When CsPaO3 [Pm-3m] is calculated with HSE06, the calculated band gap is 4.80 eV.
We ran r2SCAN on orthorhombic MnCo5Ga6 [Immm] and found that its calculated band gap is 0.00 eV.
We ran r2SCAN on CaGe2 [P-3m1] and found that its volume is 23.7 Å³/atom.
We ran r2SCAN on cubic MgZn4Sn [F-43m] and found that its interband ε2 (0.5 eV) is 195, its interband ε2 (0.75 eV) is 127, its interband ε2 (1 eV) is 93, its interband ε2 (1.25 eV) is 61, its interband ε2 (1.5 eV) is 40 and its interband ε2 (2 eV) is 16.
When orthorhombic AgPtRhO4 [Imma] is calculated with r2SCAN, the field gradient Vzz (Ag) is -1.63 ×10²¹ V/m², the field gradient's asymmetry (Ag) is 0.71, the field gradient Vzz (Rh) is 3.80 ×10²¹ V/m² and the field gradient's asymmetry (Rh) is 0.38.
We ran HSE06 on orthorhombic La3NdO4Se3 [Amm2] (remark: 4f levels left out) and found that its calculated band gap is 2.28 eV.
When a native gallium interstitial (Ga_i) in wolframite-type GaTaO4 is calculated with HSE06 (remark: further charges may be stable), the transition level above valence band (+3/+1) is 4.50 eV and the transition level below conduction band (+3/+1) is 0.69 eV.
We ran r2SCAN on Cr2B [C2/m] and found that its absorption of a small sphere in water (400 to 700 nm) is 9.2 μm²/μm³ and its absorption of a small sphere in water (700 to 1350 nm) is 4.0 μm²/μm³.
We ran PET-OMAD-S+D3(BJ) (machine-learned potential) on monoclinic Bi4Te3S3 [Cm] and found that its shear modulus (Hill average) is 14.44 GPa, its Young's modulus (Hill average) is 38.67 GPa and its Poisson's ratio (Hill average) is 0.339.
When trigonal KAgReCl6 [P-31c] is calculated with r²SCAN+rVV10, the field gradient Vzz (K) is -0.24 ×10²¹ V/m², the field gradient's asymmetry (K) is 0.03, the quadrupole coupling size (K) is 0.351 MHz, the highest NQR line (K) is 0.175 MHz, the field gradient Vzz (Ag) is 2.80 ×10²¹ V/m² and the field gradient's asymmetry (Ag) is 0.01.
We ran r2SCAN on a chemically disordered alloy of PdS0.25Se0.75 [P42/m] and found that its mean nearest neighbour distances (Pd–Se) is 2.46 Å and its mean nearest neighbour distances (Pd–S) is 2.37 Å.
When triclinic C17H8F3N5 [P-1] is calculated with r²SCAN+rVV10, the mean electron effective mass is 7.30 m_e.